Calculated properties

| Formula | Symmetry | Functional | Result |
|---|---|---|---|
| monoclinic C₁₀H₁₄ClNO₃ | P2₁ | r2SCAN+rVV10 | electron effective mass along [010] 8.2 m₀; electron effective mass at 6° from the a axis 38 m₀ |
| RbKAu4P2 | I-4m2 | r2SCAN+rVV10 | ab-plane effective electron mass 0.51 m₀; electron effective mass along the c axis 0.29 m₀ |
| monoclinic CsAlS₃ | Cc | r2SCAN+rVV10 | effective mass of electrons at an angle of 8° to the normal of the ab plane 2.0 m₀; electron effective mass along [010] 2.8 m₀; electron effective mass at 8° from the a axis 3.8 m₀ |
| La2FeSbO7 | Imma | r2SCAN+U | electron effective mass along the c axis 1.8 m₀; a-axis electron effective mass 2.1 m₀; electron effective mass along [010] 2.4 m₀ |
| monoclinic La₂S₃ | P2₁/m | r2SCAN+rVV10 | electron effective mass along [010] 0.55 m₀; effective mass of electrons at an angle of 3° to the normal of the ab plane 0.93 m₀; electron effective mass at 3° from the a axis 1.8 m₀ |
| orthorhombic CaAg₂O₄ | Pbcm | r2SCAN | electron effective mass along the c axis 0.50 m₀; electron effective mass along [010] 1.2 m₀; a-axis electron effective mass 4.3 m₀ |
| monoclinic Na₃Sr₂PaO₆ | C2/m | r2SCAN | electron effective mass at 6° from the a axis 13 m₀; electron effective mass along [010] 17 m₀; effective mass of electrons at an angle of 6° to the normal of the ab plane 44 m₀ |
| RbBaMoF6 | P-31c | r2SCAN+U | ab-plane effective electron mass 0.59 m₀; electron effective mass along the c axis 0.51 m₀ |
| monoclinic K₃Ni₂AsO₆ | C2/m | r2SCAN+U | electron effective mass at 7° from the a axis 0.44 m₀; electron effective mass along [010] 0.45 m₀; effective mass of electrons at an angle of 7° to the normal of the ab plane 0.54 m₀ |
| orthorhombic CaCo₂O₄ | Pnma | r2SCAN+U | a-axis electron effective mass 3.3 m₀; electron effective mass along the c axis 3.8 m₀; electron effective mass along [010] 3.9 m₀ |
| monoclinic C₁₆H₁₄MnN₈ | P2₁/c | r2SCAN+rVV10 | electron effective mass along [010] 3.2 m₀; a-axis electron effective mass 6.8 m₀ |
| tetragonal PdAlCrO₆ | P4₂nm | r2SCAN | ab-plane effective electron mass 0.54 m₀; electron effective mass along the c axis 14 m₀ |